DFT results

At the r2SCAN+rVV10 level, AuCd2GaO4 (I-42m) shows a unit cell volume (Z = 2) of 235.7 Å³. According to GGA-PBEsol, cubic MnFe<sub>11</sub>Ir<sub>4</sub> (Pm-3m) has a unit-cell volume of 195.8 Å³ and a number of formula units Z of 1.